AMSET without the carriers' screening of phonons (r2SCAN's bands fitted to HSE06's, with spin-orbit coupling) run on ordered Cd₀.₅Zn₀.₅As₀.₅P₀.₅ (P2₁2₁2₁), temperature: 600, bands: hse06, carriers: holes, doping: 19 finished: Seebeck coefficient calculated with AMSET at 600 K and a hole concentration of 10¹⁹ cm⁻³ = 323 uV/K, p-type PF_max (AMSET, 600 K) = 21.8 μW/(cm K²), (S²σ)_max for hole doping along the highest-PF axis (AMSET, T = 600 K) = 26.2 μW/(cm K²), AMSET p-type PF_best/PF_worst at 600 K and the optimal doping for the best axis = 1.5, ZT_max (p-type, T = 600 K, κ_ph assumed) = 0.74